Simulation summary

PET-OMAD-S (machine-learned potential) gives Al2ScN3 [Amm2] a volume of the conventional unit cell (24 atoms) of 263.5 Å³ and a volume per atom of 10.98 Å³.
r2SCAN+rVV10 predicts that GaNaK2As2 [Ibam] has a volume of the conventional unit cell (Z = 4) of 642.7 Å³ and a volume per atom of 26.78 Å³.